Simulation summary

tetragonal VPd₆Hg in P4/mmm, no. 123 by r2SCAN -> maximum ρλ over the transport axes 25.1 ×10⁻¹⁶ Ω m²
Cs(110) [Im3̄m]/Pt(111) [Fm3̄m], lattice match 3 by r2SCAN+rVV10 -> ideal work of separation 1.49 J m-2, shortest interatomic distance across the interface 3.25 Å, contact potential difference Φ(Cs) − Φ(Pt) -3.75 eV
β-KBiSe₂ by r2SCAN-L -> ΔEf -0.9 eV/atom
Li2SnI6 in R-3 by PET-OMAD-S+D3(BJ) (machine-learned potential) -> compression modulus 22 GPa
trigonal Rb₃LiTl₂F₉ in P3̄m1, no. 164 by r2SCAN -> dNN(Li–F) 2.08 Å, dNN(Tl–F) 2.21 Å, dNN(Rb–F) 3.03 Å
a-La₀.₄₆Hf₀.₃₈Si₀.₁₆O₁.₆₂N₀.₁ by r2SCAN+rVV10 (remark: a learned potential made the glass) -> ρ 6.853 g cm⁻³, elastic modulus 96.378 GPa, mean number of nearest neighbours around a cation 6.154, average bond length 2.269 Å, per-atom formation energy -3.520 eV/atom
monoclinic Ge₂Si in Cm, no. 8 by PBEsol (remark: doubtful: it relaxed to a cell whose proportions differ from the given one's by over 8%) -> calculated HOMO-LUMO gap 0.150 eV
trigonal PbInAlCl₆ in P312, no. 149 by r2SCAN shifted to the HSE06 gap + spin-orbit coupling -> index of refraction at 589 nm for light polarized perpendicular to the c-axis 2.04, refractive index at 589 nm for light polarized along c 1.95
Ag2CuPS4 in I-4, (112) surface, ending in S over Ag2CuP, from the bulk band edges by r2SCAN -> surface ionization energy 6.0 eV
orthorhombic NiPt₃ in Pmmm, no. 47 by r2SCAN -> zz component of the Ni electric-field-gradient tensor in its principal axis system 4.42 ×10²¹ V/m², Ni quadrupolar coupling magnitude 17.3 MHz, position of the highest-frequency peak in the nickel NQR spectrum 8.68 MHz
Sr5N2S2 in C2/m, (100) surface, 11.3 Å film by HISS -> calculated smallest direct gap 2.125 eV
AgCdAlTe3 in C2221 by r2SCAN+rVV10 -> calculated energy band gap 1.4 eV
Sc₂Te₃(001) [Fddd]/InP(110) [F4̄3m] by r2SCAN+rVV10 -> ideal work of separation 1.00 J m-2, shortest interatomic distance across the interface 2.78 Å, dipole-induced potential shift at the interface -0.02 eV
tetragonal La₂Sn in I4/mmm, no. 139 by r2SCAN -> g(EF) 0.45 per eV per atom
tetragonal La₂Cu₂O₂TeSe in P4mm, no. 99 by r2SCAN -> powder SHG coefficient 2.75 pm/V, largest nonlinear optical coefficient d with fundamental and second harmonic polarised in the same direction 3.38 pm/V, Miller's delta 0.010 pm/V
Sc3In2Al in P4/mmm by PBEsol -> current-weighted electron mean free path at room temperature 7.2 nm, absolute value of the transport spin polarization 0.0 %
orthorhombic GaNb₄Te₆Se₂ in Imm2, no. 44 by HSE06 -> largest sphere-integrated Nb moment magnitude 0.25 μ_B
TiNbSi in Pnma by r2SCAN -> Ti 3d orbital occupancy per atom 2.9, EF-referenced center of mass of the occupied Ti 3d partial DOS -1.37 eV, Nb 4d orbital occupancy per atom 4.4, EF-referenced center of mass of the occupied Nb 4d partial DOS -1.94 eV, Si 3p orbital occupancy per atom 3.0, EF-referenced center of mass of the occupied Si 3p partial DOS -2.90 eV
cubic La₄IrAl in F4̄3m, no. 216 by r2SCAN -> cell volume per atom 30 Å^3/atom
monoclinic Ba₂WO₃F₄ in Cc, no. 9 by GW (G₀W₀@r2SCAN) -> calculated Eg (direct) 6.28 eV, quasiparticle residue at the top of the valence band 0.76, Z_CBM 0.81, calculated E_gap with SO coupling 6.18 eV, calculated direct band gap with SOC 6.18 eV
high-temperature hexagonal BaAl₂O₄, Va_{O}, 2c position, (x, y, z) = (1/3, 2/3, 0.25) by r2SCAN with HSE06 band edges (remark: further charges may be stable; The perfect crystal gains by a distortion that a defect or a carrier set off in another calculation, so it is probably unstable at 0 K, and these numbers are for the undistorted form) -> zero-phonon line for electron capture in charge state +2 2.89 eV, Franck–Condon relaxation energy on electron trapping by the +2 charge state 1.87 eV, average phonon energy ⟨ħω⟩ for electron trapping at a defect of charge +2 34 meV, lower bound on the HR factor for electron capture at charge +2 54.4, classical barrier for nonradiative electron capture in the +2 charge state 0.14 eV, emission peak energy for radiative electron capture in charge state +2 1.02 eV
wurtzite HgSe by HSE06 -> calculated energy band gap 0.0 eV; vs experimental value: HgSe (F-43m): band gap 0.0 eV (zero-gap material)
monoclinic Ca₃AgZn in P2₁/m, no. 11 by r2SCAN -> plasma frequency ωp 3.48 eV, vF,rms 4.65 ×10⁵ m/s, ρ·λ 20.2 ×10⁻¹⁶ Ω m², minimum plasma frequency 2.88 eV, largest principal value of ωp 4.26 eV, ρλ product along the best axis 14.5 ×10⁻¹⁶ Ω m²
Mg2Ag5 in C2/c by r2SCAN -> reflectance (λ = 450 nm) 79 %, reflectance (λ = 550 nm) 88 %, reflectance (λ = 633 nm) 91 %, reflectance (λ = 650 nm) 91 %